monoclinic Ti₃SnO₈ [P2, No. 3] (+1.5% uniaxial strain along [100]) was studied in PET-OMat-S (machine-learned potential), where its ΔE vs. the undeformed cell equals 1.308 meV per atom and its applied uniaxial stress (σ > 0 for tension) equals 2.578 GPa.